Simulation summary

When ZnRuAs (P-62m) is calculated with DFT (PBEsol) (remark: without LO-TO splitting), the ω_max(Γ) is 284 cm⁻¹.
When bismuth diselenide (C2/m) is calculated with HSE06 + spin-orbit coupling, the intrinsic S(600 K) along the σ_max axis is -154 μV/K, the intrinsic S(900 K) along the σ_max axis is -89 μV/K, the Seebeck coefficient S of the undoped material at 600 K along the axis of second-highest conductivity is 297 μV/K, the Seebeck coefficient S of the undoped material at 900 K along the axis of second-highest conductivity is 243 μV/K, the undoped Seebeck coefficient along the third-best conducting direction at 600 K is -408 μV/K and the undoped Seebeck coefficient along the third-best conducting direction at 900 K is -301 μV/K.
When FeSnPb (Ima2) is calculated with PET-OMat-S (machine-learned potential), the lowest q = 0 optical phonon frequency ν_opt (minus sign if imaginary) is 72.75 cm⁻¹.
When Li2HgTe2 (I4/mmm) is calculated with PBEsol+D3(BJ), the lowest q = 0 optical phonon frequency ν_opt (minus sign if imaginary) is -44.74 cm⁻¹.
When a-HfO2 covered by crystalline Tc3Ta, with 2 O/nm² at the interface is calculated with r2SCAN meta-GGA (remark: a learned potential made the glass; this method failed its lab check), the gate electrode EWF is 4.267 eV.
When RbVBr5 (Imm2) is calculated with r2SCAN+U+rVV10, the m(V) is 1.06 Bohr magnetons.
We ran r2SCAN meta-GGA on Sc2NiAl4Si2 (I4/mmm) and found that its electric field gradient (EFG) Vzz at scandium nuclei is -0.15 ×10²¹ V/m², its EFG asymmetry (Sc) is 0.00, its magnitude of the Sc quadrupole coupling constant is 0.797 MHz, its Sc NQR frequency ν_NQR (highest line) is 0.171 MHz, its electric field gradient (EFG) Vzz at nickel nuclei is 2.63 ×10²¹ V/m² and its EFG asymmetry (Ni) is 0.00.
When SrPt5Al2 (Immm) is calculated with r2SCAN meta-GGA, the CIE L* is 80, the a* (CIELAB colour) is 0.00, the colour coordinate b* is -3 and the CIELAB chroma is 3.
We ran r2SCAN meta-GGA on AgMg3(CO3)4 (C2) and found that its average volume per atom is 10.1 Å3/atom.
When Ba2MgBiAs (Cmc21) (at 300 K) is calculated with r2SCAN+rVV10, the third-order anharmonic force in classically sampled thermal configurations as a percent of the harmonic force is 19, the four-phonon scattering as a percentage of all scattering of heat-carrying phonons is 6 and the coherence contribution to lattice thermal conductivity in percent is 3.
When Be3HgTe4 (P-43m) (biaxial ε∥ = -3%, (110) plane) is calculated with DFT (PBEsol) (remark: doubtful), the static relative permittivity is 11.5.
When Fr2CrI4 (I4/mmm) is calculated with r2SCAN+U+rVV10, the modulus of the Cr atomic spin moment with SO coupling is 3.84 Bohr magnetons and the net spin moment μS from a spin-orbit calculation is 4.01 μB per formula unit.